compound  symmetry  method  shift in formation energy E_f due to the RPA correction [eV/atom]
fluorite-type nickel disilicide  -  derived from r2SCAN and from the RPA on formation and cohesion (on PBE's orbitals)  0.11
NiAs-type molybdenum mononitride  -  derived from LDA and from the RPA on formation and cohesion (on PBE's orbitals)  0.43
ZrPdH3 (zirconium palladium hydride)  Cmcm, no. 63  derived from r2SCAN and from the RPA on formation and cohesion (on PBE's orbitals)  0.07
NiAlSi (nickel aluminum silicide)  F-43m, no. 216  derived from r2SCAN and from the RPA on formation and cohesion (on PBE's orbitals)  0.08